DFT results

IrMnMoSi [Imm2, no. 44] by r2SCAN meta-GGA (remark: doubtful) -> volume of the unit cell (8 atoms) 107.3 Å³, volume per atom 13.41 Å³
Bi2O2S [Pnnm] by r2SCAN+rVV10 -> volume of the unit cell (10 atoms) 176.6 Å³
HgTl₂SiS₄ [I-42m, no. 121] by r2SCAN+rVV10 -> volume of the unit cell 387.5 Å³, number of formula units Z 2
Ru₃Rb₄Cl₁₂ [R-3m, no. 166] by r2SCAN+rVV10 -> volume of the unit cell (hexagonal axes) 1432 Å³, number of formula units Z 3, volume per atom 25.13 Å³